First-principles data

* V₂Nb₃HfN₆ [P3m1]: PBEsol unit cell volume 119.1 Å³, number of atoms in the cell 12, volume per atom 9.927 Å³
* Mn₃K₂S₄ [P2/c]: r2SCAN unit cell volume 422.3 Å³, number of atoms in the cell 18, volume per atom 23.46 Å³
* BC8 silicon: TPSS unit cell volume (16 atoms) 291.2 Å³, volume per atom 18.20 Å³
* BeRb₂O₂ [I4/mmm]: MACE-MPA-0 (machine-learned potential) unit cell volume (Z = 2) 220.1 Å³
* Ti2PbC [P63/mmc]: r²SCAN+rVV10 unit cell volume (Z = 2) 123.3 Å³, volume per atom 15.41 Å³
* AlGa₂In₃N₆ [Cm]: GFN1-xTB (tight binding) unit cell volume (Z = 2) 356.3 Å³
* Co₃Ta [P6₃/mmc]: r2SCAN unit cell volume (16 atoms) 189.6 Å³, volume per atom 11.85 Å³
* SnNb₄C₃ [P6₃/mmc]: PET-OMAD-S (machine-learned potential) unit cell volume 212.0 Å³, number of formula units Z 2, volume per atom 13.25 Å³
* AlSiP [Cm]: AM05 unit cell volume 245.7 Å³, number of formula units Z 4
* zinc telluride [P6₃mc]: PET-OMat-S (machine-learned potential) unit cell volume (Z = 10) 590.8 Å³, volume per atom 29.54 Å³
* Rh₇Y₃P₄ [C2/m]: r2SCAN unit cell volume (28 atoms) 439.6 Å³
* ReB2-type RuB2 [P63/mmc]: LDA unit cell volume (Z = 2) 51.64 Å³
* In₄GaZnLa₆ [I4/mmm]: HSE06 unit cell volume 709.7 Å³, number of atoms in the cell 24
* Zn₂SiS₄ [I-42m]: B3LYP unit cell volume (14 atoms) 308.6 Å³, volume per atom 22.04 Å³
* NbCsB₂O₆ [Cm]: optB86b-vdW unit cell volume 296.8 Å³, number of atoms in the cell 20
* Hf4Mo [Fmmm]: PET-OMAD-S (machine-learned potential) unit cell volume 401.1 Å³, number of formula units Z 4, volume per atom 20.05 Å³
* BaSe₂S [P-42₁m]: r²SCAN+rVV10 unit cell volume 219.2 Å³, number of atoms in the cell 8
* NbTi₃N [C2/m]: r2SCAN unit cell volume 289.2 Å³, number of atoms in the cell 20
* Ga₃AgAs₂Te₂ [P-4m2]: PET-MAD-S 1.6 (machine-learned potential) unit cell volume 212.9 Å³, number of formula units Z 1
* CuTh₂ [I4/mcm]: r2SCAN unit cell volume 305.6 Å³, number of formula units Z 4, volume per atom 25.47 Å³
* diantimony tetroxide [I4₁/amd]: LDA unit cell volume (12 atoms) 181.5 Å³
* AgLi₅Sb₂O₈ [P-4]: PBEsol unit cell volume 188.2 Å³, number of atoms in the cell 16
* Ti₄CN [I-4m2]: PBEsol unit cell volume (12 atoms) 152.3 Å³, volume per atom 12.69 Å³
* VCo₂O₄ [I4₁/amd]: r²SCAN+rVV10 unit cell volume (28 atoms) 282.0 Å³